When rh-indium sesquioxide is calculated with PBEsol, with HSE06's band energies, the acoustic phonons' share of the holes' resistance, to the nearest 5% is 5 %, the momentum relaxation time of holes is 7 fs, the hole mobility along c, where the crystal is tetragonal, trigonal or hexagonal is 5 cm²/(V s), the hole mobility from full matrix elements, along the best axis is 5 cm²/(V s), the size of the Seebeck coefficient with 10¹⁸ holes per cm³, by that model is 770 μV/K and the holes' density-of-states mass on HSE06's bands is 16.80 mₑ.